PtHg₄ (Im3̄m)
functional: r²SCAN
density: 13.38 g/cm³
energy above competing phases: -88 meV/atom
cohesive energy: 1.65 eV/atom
states at Fermi level: 0.21 per eV per atom

La₅PdGa₂ (Pbam)
functional: r²SCAN
quadrupole coupling size (Ga): 11.8 MHz
highest NQR line (Ga): 5.94 MHz

Lu₂CBr₂ (P3̄m1)
functional: r2SCAN+rVV10
field gradient Vzz (Lu): 2.89 ×10²¹ V/m²
field gradient's asymmetry (Lu): 0.00
quadrupole coupling size (Lu): 244 MHz
highest NQR line (Lu): 52.2 MHz
field gradient Vzz (C): 0.118 ×10²¹ V/m²
field gradient's asymmetry (C): 0.00

langbeinite-type K₂Mg₂Be₃F₁₂
functional: r2SCAN shifted to the HSE06 gap
onset of direct absorption at 10 per μm: 10.46 eV
direct absorption at 589 nm: 0.00 per μm
efficiency of an ideal solar cell 0.5 μm thick by direct absorption: 0.0 %

Lu5GaS9 (P-1), Mn on Ga's site
functional: HSE
transition level above valence band (+1/0): 0.09 eV
transition level below conduction band (+1/0): 2.67 eV
transition level above valence band (0/-1): 0.81 eV
transition level below conduction band (0/-1): 1.95 eV

CoMoTeO₆ (P2₁2₁2), (013) slab, a half layer of O termination above a half layer of Te, O (out of CoO₂), a half layer of O, Mo, O, O, a half layer of O, CoO (out of CoO₂), a half layer of Te, CoO₂, a half layer of O and Mo, from the bulk band edges
functional: HSE
surface electron affinity: 3.5 eV

SrMg₂Bi₂(0001) on AgAlSe₂(110)
functional: r2SCAN+rVV10 with HSE06 band edges
valence offset (film less substrate): 1.87 eV
conduction offset (film less substrate): 0.126 eV

AuSn₂SeS₃ (R3̄m)
functional: r2SCAN+rVV10
elastic constant (C11): 116 GPa
elastic constant (C12): 60.2 GPa
elastic constant (C13): 27.2 GPa
elastic constant (C33): 43.0 GPa
elastic constant (C44): 6.8 GPa
elastic constant (C14): 0.4 GPa

Cs₂Fe₂Br₇ (Cm)
functional: r2SCAN+U+rVV10
mean Bader basin volume (Cs): 38.7 Å³
mean Bader basin volume (Fe): 14.2 Å³
mean Bader basin volume (Br): 41.2 Å³

FeB(110)/BiInO₃(010) interface
functional: r2SCAN+rVV10
remark: this method failed a lab check: work of separation
work of separation: 2.20 J/m²

ScRh₂Pt (P4/mmm)
functional: r²SCAN
states at the Fermi level: 0.79 per eV per atom

As2Se2S (R3m)
functional: r2SCAN+rVV10 shifted to the HSE06 gap
refractive index at long wavelengths: 5.08
electronic permittivity: 25.8
refractive index at 589 nm: 6.63
birefringence at long wavelengths: 0.595
birefringence at 589 nm: 1.008
onset of direct absorption at 1 per μm: 1.13 eV
lab value: As2Se2S (amorphous): refractive index 2.7 (at 1550 nm)

CsBiO3 (Pm-3m)
functional: r2SCAN, from the Fermi surface
mean plasma frequency: 2.32 eV

TaNi₃(001) contact to hexagonal BN(0001)
functional: r2SCAN+rVV10 with HSE06 band edges
remark: this method failed a lab check: a barrier's change between two metals on one substrate
electron barrier: 2.64 eV
hole barrier: 2.88 eV

Li₆Mg₃Tl (P2₁/m)
functional: r²SCAN
states at the Fermi level: 0.35 per eV per atom

K₂Na₂P₄O₁₂·2H₂O (P1̄)
functional: r²SCAN
formation energy: -2.1 eV per atom

W₆Mn₆C (Fd3̄m)
functional: r²SCAN
volume: 13 Å³ per atom

orthorhombic perovskite ScVO₃
functional: r2SCAN+U
vibrational free energy (50 K): 70 meV/atom
vibrational free energy (100 K): 69 meV/atom
vibrational free energy (200 K): 62 meV/atom
vibrational free energy (298 K): 49 meV/atom
vibrational free energy (600 K): -28 meV/atom
vibrational free energy (1000 K): -185 meV/atom

Rh₅Ir (C2/m)
functional: r²SCAN
colour CIELAB (L*): 92
colour CIELAB (a*): -1
colour CIELAB (b*): 3
colour CIELAB (C*): 3

Ti2Mn4Ge3C3 (C2/c)
functional: r²SCAN
magnetic moment: 0.0 μB per atom

CrFe₂Ni₆ (Fmmm)
functional: r2SCAN + SOC
spin magnetisation: 0.69 T

RaSr₂Se₃ (P3̄m1)
functional: vdW-DF2
formation energy: -2.1 eV per atom

CuPt-ordered GaAlAs₂
functional: r2SCAN + SOC
undoped Seebeck coefficient (a, 900 K): -450 μV/K
undoped Seebeck coefficient (c, 900 K): -315 μV/K

LaCuF₆ (R3̄m)
functional: r²SCAN
formation energy: -3.1 eV per atom

MgZnS2 (Pna21), temperature: 900, bands: hse06, carriers: electrons, doping: 19
functional: strained cells' stresses (r2SCAN)
longitudinal modulus, as AMSET was given it: 103 GPa

IrIn₂O₆ (P4₂/mnm)
functional: LDA
magnetic moment: 0.0 μB per atom

LaAgCd (P-6m2)
functional: r²SCAN
permittivity at 633 nm (ε1): -13
permittivity at 633 nm (ε2): 13

SrNiIO6 (C2)
functional: r²SCAN
nearest neighbours (I–O): 1.85 Å
nearest neighbours (Ni–O): 1.87 Å
nearest neighbours (Sr–O): 2.52 Å

Ag₃AlTe₄ (I4̄2m)
functional: r2SCAN+rVV10
bulk modulus: 50 GPa

Ge₂Sn₂S₃Se (R3m)
functional: HSE
remark: doubtful: it relaxed to a cell whose proportions differ from the given one's by over 8%
formation energy: -0.2 eV per atom

TaV₂Mo₅ (I4/mmm)
functional: HISS
lowest optical phonon at the zone centre (negative if imaginary): 141.3 cm⁻¹

PdMo(NH₃)₄O₄ (I4₁/amd)
functional: r2SCAN+rVV10 shifted to the HSE06 gap
onset of direct absorption at 1 per μm: 5.59 eV
calculated onset above band gap: 0.53 eV
onset of direct absorption at 10 per μm: 6.11 eV
direct absorption at 589 nm: 0.00 per μm
efficiency of an ideal solar cell 0.5 μm thick by direct absorption: 0.0 %